Q: What does r²SCAN+U give for MgFeO(PO4) (Cc)?
A: The magnetization M is 0.0 Bohr magnetons per atom.

Q: What does r²SCAN-L give for DyCuOTe (P4/nmm)?
A: The magnetization M is 1.2 Bohr magnetons per atom.